We ran PET-OMAD-S+D3(BJ) (machine-learned potential) on ZnGa2GeN4 [I-42m] and found that its cell volume is 178.2 Å³ and its number of atoms in the cell is 16.

We ran DFT (LDA) on montroydite (HgO) [Pnma] and found that its cell volume (8 atoms) is 122.8 Å³.

When K6NbAs3O [P213] is calculated with r2SCAN+rVV10, the cell volume (44 atoms) is 1321 Å³.

We ran PET-MAD-S 1.6 (machine-learned potential) on ordered AlSb0.5As0.5 [P-4m2] and found that its cell volume (4 atoms) is 104.5 Å³ and its volume per atom is 26.13 Å³.

We ran DFT-r2SCAN on β-KBiS2 and found that its cell volume (hexagonal axes, Z = 3) is 327.5 Å³.

When BaSnO3 [R-3] is calculated with r2SCAN+D3(BJ), the cell volume (hexagonal axes) is 480.5 Å³, the number of atoms in the cell is 30 and the volume per atom is 16.02 Å³.

We ran DFT-HSE06 on Ti2ON2 [P1] and found that its cell volume is 414.4 Å³ and its number of formula units Z is 8.

We ran r2SCAN+SOC on MgRh6Si4 [P-6m2] and found that its cell volume (Z = 1) is 154.3 Å³.

When YTh2Se4 [C2/m] is calculated with r2SCAN+rVV10, the cell volume is 392.3 Å³, the number of formula units Z is 2 and the volume per atom is 28.02 Å³.

We ran r2SCAN+rVV10 on eulytite-type Bi4Ge3O12 and found that its cell volume (76 atoms) is 1147 Å³.

When ScTiPd6 [P4/mmm] is calculated with OFR2, the cell volume (8 atoms) is 119.7 Å³ and the volume per atom is 14.96 Å³.

We ran CHGNet 0.3.0 (machine-learned potential) on wurtzite ZnTe [P63mc] and found that its cell volume is 118.5 Å³ and its number of atoms in the cell is 4.